Calculated properties

Q: What does r2SCAN+rVV10 give for C36H28Fe3N10S2 (P-1)?
A: The energy above the hull (EAH) is 266 meV/atom, the cohesive energy (E_coh) is 5.15 eV atom⁻¹ and the ρ_calc is 1.72 g/cc.

Task: estimate the r²SCAN result for orthorhombic As2Se4Sn (Cmcm).
Answer: energy above the hull (EAH) 108 meV/atom, cohesive energy (E_coh) 2.87 eV atom⁻¹, ρ_calc 5.61 g/cc and energy of formation including the spin-orbit interaction -0.139 eV atom⁻¹

Q: What does r2SCAN+rVV10 give for trigonal BaCl6LaNa (P-31c)?
A: The energy above the hull (EAH) is 106 meV/atom, the cohesive energy (E_coh) is 4.38 eV atom⁻¹ and the ρ_calc is 2.94 g/cc.

Q: What does r²SCAN give for monoclinic Al10O19Si2 (Pm)?
A: The energy above the hull (EAH) is 88 meV/atom, the cohesive energy (E_coh) is 6.37 eV atom⁻¹ and the ρ_calc is 3.03 g/cc.
As measured, Al5SiO9.5 (alloy, mullite, Pbam) has a density of 3.1 g/cm³ (single crystal, 298 K).

Q: What does r²SCAN give for cubic H6OsSr2 (Fm-3m)?
A: The energy above the hull (EAH) is 0.0 meV/atom, the cohesive energy (E_coh) is 3.55 eV atom⁻¹, the ρ_calc is 5.58 g/cc and the energy of formation including the spin-orbit interaction is -0.684 eV atom⁻¹.

Q: What does r2SCAN+rVV10 give for monoclinic Se6U2Zr (C2/m)?
A: The energy above the hull (EAH) is 58 meV/atom, the cohesive energy (E_coh) is 5.28 eV atom⁻¹ and the ρ_calc is 6.60 g/cc.

Q: What does r²SCAN give for monoclinic EuGe2KO6 (C2/c)?
A: The energy above the hull (EAH) is 0.0 meV/atom, the cohesive energy (E_coh) is 5.05 eV atom⁻¹ and the ρ_calc is 4.83 g/cc.

Q: What does r²SCAN give for monoclinic C2CaN2S2 (C2/c)?
A: The energy above the hull (EAH) is 193 meV/atom, the cohesive energy (E_coh) is 5.20 eV atom⁻¹ and the ρ_calc is 2.14 g/cc.

Q: What does r²SCAN give for trigonal CeCs2F6 (P-3m1)?
A: The energy above the hull (EAH) is 0.0 meV/atom, the cohesive energy (E_coh) is 4.79 eV atom⁻¹ and the ρ_calc is 4.62 g/cc.

Task: estimate the r2SCAN+U+rVV10 result for tetragonal AgI4LiMn (I-4).
Answer: energy above the hull (EAH) 33 meV/atom, ρ_calc 4.52 g/cc and energy of formation including the spin-orbit interaction -0.781 eV atom⁻¹

Task: estimate the r²SCAN result for orthorhombic Bi2O6TiZn (Amm2).
Answer: energy above the hull (EAH) 53 meV/atom, cohesive energy (E_coh) 4.72 eV atom⁻¹, ρ_calc 7.49 g/cc and energy of formation including the spin-orbit interaction -1.853 eV atom⁻¹

Task: estimate the r²SCAN result for cubic F6Fr2GaRb (Fm-3m).
Answer: energy above the hull (EAH) 0.0 meV/atom, ρ_calc 6.02 g/cc and energy of formation including the spin-orbit interaction -3.037 eV atom⁻¹

Task: estimate the r2SCAN+rVV10 result for C18H28N2Si2 (P-1).
Answer: energy above the hull (EAH) 158 meV/atom, cohesive energy (E_coh) 4.59 eV atom⁻¹ and ρ_calc 1.21 g/cc

Task: estimate the r2SCAN+rVV10 result for monoclinic Br6CdOs (C2/m).
Answer: energy above the hull (EAH) 47 meV/atom, cohesive energy (E_coh) 2.83 eV atom⁻¹, ρ_calc 5.64 g/cc and energy of formation including the spin-orbit interaction -0.481 eV atom⁻¹

Task: estimate the r2SCAN+rVV10 result for monoclinic C6H6NO6P (P21).
Answer: energy above the hull (EAH) 345 meV/atom, cohesive energy (E_coh) 4.93 eV atom⁻¹ and ρ_calc 1.87 g/cc

Q: What does r2SCAN+rVV10 give for tetragonal Cl6NbTl2 (I4/mmm)?
A: The energy above the hull (EAH) is 0.0 meV/atom, the cohesive energy (E_coh) is 3.64 eV atom⁻¹, the ρ_calc is 4.99 g/cc and the energy of formation including the spin-orbit interaction is -1.443 eV atom⁻¹.

Q: What does r2SCAN+rVV10 give for rhombohedral Cl8Ga2NaTl (R-3)?
A: The energy above the hull (EAH) is 0.0 meV/atom, the cohesive energy (E_coh) is 3.22 eV atom⁻¹, the ρ_calc is 3.46 g/cc and the energy of formation including the spin-orbit interaction is -1.536 eV atom⁻¹.

Task: estimate the r2SCAN+rVV10 result for NaTl2NpS4 (P2/m).
Answer: energy above the hull (EAH) 75 meV/atom, cohesive energy (E_coh) 3.99 eV atom⁻¹, ρ_calc 6.53 g/cc and energy of formation including the spin-orbit interaction -1.079 eV atom⁻¹

Task: estimate the r2SCAN+rVV10 result for KCa2YBr8 (P2/m).
Answer: energy above the hull (EAH) 46 meV/atom, cohesive energy (E_coh) 3.96 eV atom⁻¹ and ρ_calc 3.49 g/cc

Q: What does r2SCAN+U give for tetragonal Cl2CuO2Sr2 (I4/mmm)?
A: The energy above the hull (EAH) is 0.0 meV/atom and the ρ_calc is 4.58 g/cc.

Task: estimate the r2SCAN+rVV10 result for tetragonal Br2Cs2F4Ir (I4/mmm).
Answer: energy above the hull (EAH) 21 meV/atom, cohesive energy (E_coh) 3.76 eV atom⁻¹, ρ_calc 5.42 g/cc and energy of formation including the spin-orbit interaction -2.036 eV atom⁻¹

Task: estimate the r2SCAN+rVV10 result for rhombohedral As2HgK2Rb2 (R-3m).
Answer: energy above the hull (EAH) 4 meV/atom, cohesive energy (E_coh) 2.02 eV atom⁻¹, ρ_calc 3.60 g/cc and energy of formation including the spin-orbit interaction -0.550 eV atom⁻¹

Task: estimate the r2SCAN+rVV10 result for Rb2KScBr6 (C2/m).
Answer: energy above the hull (EAH) 22 meV/atom, cohesive energy (E_coh) 3.56 eV atom⁻¹ and ρ_calc 3.46 g/cc

Q: What does r2SCAN+U+rVV10 give for rhombohedral Cl9CsMn3Tl2 (R-3m)?
A: The energy above the hull (EAH) is 20 meV/atom, the ρ_calc is 4.38 g/cc and the energy of formation including the spin-orbit interaction is -1.601 eV atom⁻¹.